Computed values

* NiLa₄Te₃ (Cmmm): r2SCAN+rVV10 plasma frequency 2.28 eV, rms Fermi velocity 3.02 ×10⁵ m/s, resistivity times mean free path 31.2 ×10⁻¹⁶ Ω m², lowest plasma frequency 1.46 eV, highest plasma frequency 2.63 eV, resistivity times mean free path along best axis 24.3 ×10⁻¹⁶ Ω m²
* W₃Ti₂Ta (P4/mmm): TPSS density of states within about 0.2 eV of the Fermi level 1.387 states/eV per atom
* Li15Au4 (I-43d): r2SCAN mean Bader charge (Li) 0.85 e, mean Bader charge (Au) -3.18 e
* AlVNb (Imma): r2SCAN electrons per atom (filled shells, Nb 4d) 4.3, band centre from the Fermi level (filled shells, Nb 4d) -1.67 eV, electrons per atom (filled shells, V 3d) 4.0, band centre from the Fermi level (filled shells, V 3d) -1.44 eV, electrons per atom (filled shells, Al 3p) 2.4, band centre from the Fermi level (filled shells, Al 3p) -2.87 eV